First-principles data

tetragonal AgPt4Ca2Sb3 (#115) was studied in DFT-r2SCAN, where its ρ × λ (worst axis) equals 25.5 ×10⁻¹⁶ Ω m². tetragonal PdDy2BaO5 (#127) (for T = 300 K) was studied in DFT-r2SCAN, where its lattice thermal conductivity along the a axis within a single 100 nm grain equals 2.4 W/m·K, its lattice thermal conductivity along the b axis within a single 100 nm grain equals 2.4 W/m·K and its lattice thermal conductivity along the c axis within a single 100 nm grain equals 3.1 W/m·K. Eu4Sb2O (I4/mmm) was studied in r2SCAN+rVV10, where its slope of ln(magnetic moment) vs. ln(volume) equals 0.00 and its B equals 51.1 GPa. Within DFT-r2SCAN, Mg3Ag7Ga2 (I4/mmm) is found to have a free-carrier plasma frequency of 7.22 eV, an rms electron group velocity at E_F of 11.7 ×10⁵ m/s, a λ × ρ_0 of 11.3 ×10⁻¹⁶ Ω m², a lowest plasma frequency ω_p of 7.09 eV, a ħω_p (max) of 7.29 eV and a resistivity–mean free path product along the best axis of 10.9 ×10⁻¹⁶ Ω m². tetragonal AuCu2La (#123) was studied in DFT-r2SCAN, where its ΔH_f equals 0.01 eV/atom. Within r2SCAN+rVV10, WS2 (P-6m2) is found to have a W 5d orbital occupancy per atom of 4.9, a centre of gravity of the occupied W 5d states with respect to the top of the valence band of -3.74 eV, a S 3p orbital occupancy per atom of 4.3 and a centre of gravity of the occupied S 3p states with respect to the top of the valence band of -3.96 eV. The (111) facet of cubic Ni27MgSi26 (#221) (without spin polarization) was studied in DFT-r2SCAN, where its surface formation energy equals 0.77 J m⁻². Within DFT-r2SCAN, eta-Fe2Ti4O is found to have a free-carrier plasma frequency of 1.49 eV, an rms electron group velocity at E_F of 1.84 ×10⁵ m/s, a λ × ρ_0 of 44.1 ×10⁻¹⁶ Ω m² and a transport spin polarisation of 8 %. Within HSE06+SOC, electrons in TlI-type SnS is found to have a 900 K Seebeck coefficient when doped to 1e+18 carriers per cubic centimeter of -166 μV/K, a 900 K Seebeck coefficient when doped to 1e+19 carriers per cubic centimeter of -310 μV/K and a 900 K Seebeck coefficient when doped to 1e+20 carriers per cubic centimeter of -156 μV/K. orthorhombic CoRb2F5 (#47) was studied in r2SCAN+U shifted to the HSE06 gap, where its static index of refraction (electronic only) equals 1.46, its electronic contribution to the dielectric constant equals 2.14, its refractive index at a wavelength of 589 nm equals 1.48, its long-wavelength refractive-index anisotropy equals 0.024, its double refraction for 589 nm light equals 0.028 and its Abbe number equals 38. Within DFT-r2SCAN, La on the Ca site in tetragonal Ir3RuCa2Si4 (#115) (sublattice concentration 1/8) is found to have a lattice parameter a of 4.160 Å, a c-axis lattice parameter of 9.751 Å, an average bond length at the dopant site (18 nearest neighbors) of 3.259 Å and a relative variation of the volume per atom of 0.657 %. Within DFT-r2SCAN, YAu2O4 (C2/c) is found to have a zz component of the Y electric-field-gradient tensor in its principal axis system of -1.69 ×10²¹ V/m² and an yttrium electric field gradient (EFG) asymmetry parameter of 0.64. A neutral Al vacancy (site 3 of 6) in rhombohedral Al6GaPAs6 (#160) (pure-element reservoirs, 42-atom supercell) was studied in DFT-HSE06 (remark: doubtful: it includes the strain energy of another functional's geometry), where its ΔE_f equals 5.07 eV. Within SOGGA, hexagonal AlNiAgHf (#186) is found to have a density of states within about 0.2 eV of the Fermi energy of 0.574 states/eV per atom. Within DFT-PBEsol, the (001) facet of cuprostibite (Cu2Sb) is found to have a surface formation energy of 0.58 J m⁻². tetragonal AuLa5Te4 (#87) was studied in r2SCAN+rVV10, where its d_NN(La–Au) equals 3.07 Å and its d_NN(La–Te) equals 3.22 Å. Sr2CuZn (R3m) was studied in DFT-PBEsol, where its ρ(300 K) equals 15.1 μΩ-cm. monoclinic PtNi (#12) was studied in DFT-r2SCAN, where its zz component of the Ni electric-field-gradient tensor in its principal axis system equals 2.36 ×10²¹ V/m², its size of the Ni NMR quadrupolar coupling C_Q equals 9.24 MHz and its highest-frequency Ni NQR line equals 4.63 MHz. triclinic C14H28CuN2O12S2 (#2) was studied in r2SCAN+rVV10, where its shear modulus G equals 7.1 GPa, its E equals 18.9 GPa, its negative ratio of transverse to axial strain equals 0.33, its ρ_calc equals 1.69 g/cm³, its B equals 17.6 GPa and its Ranganathan–Ostoja-Starzewski anisotropy index equals 2.5. Within DFT-r2SCAN, ZrIrZn11 (C2/m) is found to have a CIELAB lightness of 78, a redness (a*) of 2, a b* of 3 and a chroma in the CIE L*a*b* colour space of 4. Within r2SCAN+D3(BJ), Ga substituting for Ge in KGeCl3 (P21/m) (1 in 6) (remark: doubtful: it includes the strain energy of another functional's geometry) is found to have an energy of substitution of 0.08 eV. Within SCAN, CdBiP (I212121) (remark: doubtful: it includes the strain energy of another functional's geometry) is found to have a ΔH_f of 0.07 eV/atom. Within DFT-r2SCAN, monoclinic TiCuTe2 (#11) is found to have a PDOS(E_F) of copper 3d orbitals per eV per atom of Cu of 0.046, a PDOS(E_F) of titanium 3d orbitals per eV per atom of Ti of 0.50, a PDOS(E_F) of tellurium 5s orbitals per eV per atom of Te of 0.004 and a PDOS(E_F) of tellurium 5p orbitals per eV per atom of Te of 0.085. Within r2SCAN+rVV10, non-crystalline Ge3Te2S5 (remark: a learned potential made the glass) is found to have a harmonic c_V at 500 K of 0.379 J/g·K and a harmonic c_V at 600 K of 0.383 J/g·K. Within DFT-r2SCAN, monoclinic CuPS3 (#12) is found to have an electron effective mass along the b axis of 0.69 m₀, a m_n* at 11° to the bc-plane normal of 0.82 m₀ and an electron m* at 11° relative to the c axis of 2.0 m₀. C4H6ClN3O4 (P21/c) was studied in r2SCAN+rVV10, where its average QTAIM atomic volume of C equals 8.5 Å³, its average QTAIM atomic volume of H equals 3.9 Å³, its average QTAIM atomic volume of O equals 16.5 Å³, its average QTAIM atomic volume of N equals 14.7 Å³ and its average QTAIM atomic volume of Cl equals 5.4 Å³. Dy2Sn2O7 (Fd-3m) was studied in DFT-r2SCAN (remark: 4f levels left out), where its computed E_g (direct) equals 3.60 eV, its computed fundamental gap including spin–orbit effects equals 3.59 eV and its computed direct band gap with SOC equals 3.59 eV. Within DFT-r2SCAN, tetragonal CuCoLaGe2 (#119) is found to have a CIELAB lightness of 74, a redness (a*) of 1, a b* of 2 and a chroma in the CIE L*a*b* colour space of 2. Within DFT-r2SCAN, orthorhombic NbLiO3 (#57) is found to have an electron effective mass m* of 0.79 m₀. Within r2SCAN+rVV10, tetragonal RhLa3Se2 (#139) is found to have a La 5d orbital occupancy per atom of 2.0, a La 5d-band center vs. E_F (occupied states) of -2.96 eV, a La 4f orbital occupancy per atom of 0.2, a La 4f-band center vs. E_F (occupied states) of -2.52 eV, a Rh 4d orbital occupancy per atom of 8.3 and a Rh 4d-band center vs. E_F (occupied states) of -2.69 eV. Within r2SCAN+U, triclinic V6CuO15 (#1) is found to have a mean atomic volume of 12.1 Å³ per atom. Within DFT-r2SCAN, cubic ZnNi4Ca (#216) is found to have a PDOS(E_F) of calcium 3d orbitals per eV per atom of Ca of 0.43, a PDOS(E_F) of nickel 3d orbitals per eV per atom of Ni of 1.19 and a PDOS(E_F) of zinc 3d orbitals per eV per atom of Zn of 0.004.